Computed values

We ran r2SCAN on β-V3S and found that its vibrational entropy (50 K) is 3.2 J/(mol K), its vibrational entropy (100 K) is 18.4 J/(mol K), its vibrational entropy (200 K) is 58.4 J/(mol K), its vibrational entropy (298 K) is 90.8 J/(mol K), its vibrational entropy (600 K) is 155.2 J/(mol K) and its vibrational entropy (1000 K) is 205.2 J/(mol K).
When CrSnO(BO3) (space group Pnma) is calculated with r²SCAN+U, the vibrational entropy (50 K) is 7.0 J/(mol K), the vibrational entropy (100 K) is 26.6 J/(mol K), the vibrational entropy (200 K) is 72.1 J/(mol K), the vibrational entropy (298 K) is 112.7 J/(mol K), the vibrational entropy (600 K) is 207.9 J/(mol K) and the vibrational entropy (1000 K) is 289.1 J/(mol K).
We ran r²SCAN+U on MnScInF6 (space group P312) and found that its vibrational entropy (50 K) is 48.6 J/(mol K), its vibrational entropy (100 K) is 109.8 J/(mol K), its vibrational entropy (200 K) is 210.6 J/(mol K), its vibrational entropy (298 K) is 284.4 J/(mol K), its vibrational entropy (600 K) is 431.1 J/(mol K) and its vibrational entropy (1000 K) is 542.7 J/(mol K).
When CsCuO (space group Cmcm) is calculated with r²SCAN+rVV10, the vibrational entropy (50 K) is 24.3 J/(mol K), the vibrational entropy (100 K) is 51.6 J/(mol K), the vibrational entropy (200 K) is 88.2 J/(mol K), the vibrational entropy (298 K) is 113.1 J/(mol K), the vibrational entropy (600 K) is 161.7 J/(mol K) and the vibrational entropy (1000 K) is 198.9 J/(mol K).
We ran r²SCAN+U+rVV10 on CrF4 (space group C2/c) and found that its vibrational entropy (50 K) is 7.0 J/(mol K), its vibrational entropy (100 K) is 27.0 J/(mol K), its vibrational entropy (200 K) is 69.0 J/(mol K), its vibrational entropy (298 K) is 104.5 J/(mol K), its vibrational entropy (600 K) is 179.5 J/(mol K) and its vibrational entropy (1000 K) is 240.5 J/(mol K).
We ran r²SCAN+rVV10 on Mg2Al2S5 (space group P-3m1) and found that its vibrational entropy (50 K) is 11.7 J/(mol K), its vibrational entropy (100 K) is 51.3 J/(mol K), its vibrational entropy (200 K) is 140.4 J/(mol K), its vibrational entropy (298 K) is 212.4 J/(mol K), its vibrational entropy (600 K) is 357.3 J/(mol K) and its vibrational entropy (1000 K) is 468.9 J/(mol K).
When Ni(H2PO4)2·2H2O (space group P21/c) is calculated with r²SCAN+U+rVV10, the vibrational entropy (50 K) is 19 J/(mol K), the vibrational entropy (100 K) is 65 J/(mol K), the vibrational entropy (200 K) is 164 J/(mol K), the vibrational entropy (298 K) is 252 J/(mol K), the vibrational entropy (600 K) is 470 J/(mol K) and the vibrational entropy (1000 K) is 676 J/(mol K).
When CaF2 (space group Fm-3m) is calculated with r2SCAN, the vibrational entropy (50 K) is 2.4 J/(mol K), the vibrational entropy (100 K) is 13.5 J/(mol K), the vibrational entropy (200 K) is 43.5 J/(mol K), the vibrational entropy (298 K) is 67.8 J/(mol K), the vibrational entropy (600 K) is 116.4 J/(mol K) and the vibrational entropy (1000 K) is 153.9 J/(mol K). Experiment gives it a standard entropy of 68.5 J/(mol K) (298 K).
We ran r²SCAN+U on CrNbF6 (space group P-1) and found that its vibrational entropy (50 K) is 22.4 J/(mol K), its vibrational entropy (100 K) is 68.0 J/(mol K), its vibrational entropy (200 K) is 149.6 J/(mol K), its vibrational entropy (298 K) is 212.0 J/(mol K), its vibrational entropy (600 K) is 338.4 J/(mol K) and its vibrational entropy (1000 K) is 437.6 J/(mol K).
When MgCr2SnSe6 (space group R3) is calculated with r2SCAN, the vibrational entropy (50 K) is 33 J/(mol K), the vibrational entropy (100 K) is 112 J/(mol K), the vibrational entropy (200 K) is 246 J/(mol K), the vibrational entropy (298 K) is 337 J/(mol K), the vibrational entropy (600 K) is 506 J/(mol K) and the vibrational entropy (1000 K) is 632 J/(mol K).
When chalcopyrite BeGeP2 is calculated with r2SCAN, the vibrational entropy (50 K) is 3.6 J/(mol K), the vibrational entropy (100 K) is 17.2 J/(mol K), the vibrational entropy (200 K) is 48.8 J/(mol K), the vibrational entropy (298 K) is 77.2 J/(mol K), the vibrational entropy (600 K) is 138.0 J/(mol K) and the vibrational entropy (1000 K) is 187.2 J/(mol K).
We ran r2SCAN on delta′-NbN and found that its vibrational entropy (50 K) is 0.6 J/(mol K), its vibrational entropy (100 K) is 4.4 J/(mol K), its vibrational entropy (200 K) is 17.6 J/(mol K), its vibrational entropy (298 K) is 30.4 J/(mol K), its vibrational entropy (600 K) is 59.8 J/(mol K) and its vibrational entropy (1000 K) is 84.0 J/(mol K). When NbN (phase not stated) is measured, the standard entropy is 8.25 cal/(mol K) (298 K).